DFT results

| Compound | Symmetry | Theory | Result |
|---|---|---|---|
| CdHg3S2Te3Zn | Pm | Stillinger-Weber (force field) | volume of the conventional unit cell (20 atoms) 573.2 Å³ |
| Bi3Fe2NiS8 | R3m | PET-OMat-S (machine-learned potential) | cell volume V (hexagonal axes, 42 atoms) 941.3 Å³ |
| BaS3Ti | Cc | r²SCAN+rVV10 | cell volume 457.6 Å³; number of formula units Z 4; volume per atom 22.88 Å³ |
| Ir2MgTi | Fm-3m | DFT-PBEsol | cell volume (16 atoms) 230.1 Å³ |